According to r²SCAN, hexagonal Y3Mg3Rh2Cu (space group P-62m, no. 189) has an EFG tensor eigenvalue V_zz for Y of 3.82 ×10²¹ V/m², an yttrium electric field gradient (EFG) asymmetry parameter of 0.64, an EFG tensor eigenvalue V_zz for Mg of -0.45 ×10²¹ V/m², a magnesium electric field gradient (EFG) asymmetry parameter of 0.13, a magnitude of the Mg quadrupole coupling constant of 2.15 MHz and a highest pure quadrupole resonance frequency of magnesium of 0.644 MHz.

At the r2SCAN with HSE06 band edges level, antisite In on the Sn sublattice (InSn) in triclinic In4Sn3O12 (space group P1, no. 1) (on the 1a site, fractional coordinates 0.26, 0.08, 0.54) shows an ε(0/−) − E_v of 0.93 eV and an E_c − ε(0/−) of 1.81 eV.